KEuPdO3 (C2/m) | the free ion's multiplets | theoretical free-ion effective moment per f ion at room temperature: 3.1 μB
tetragonal europium oxysulfate (I-42m) | the free ion's multiplets | theoretical free-ion effective moment per f ion at room temperature: 3.1 μB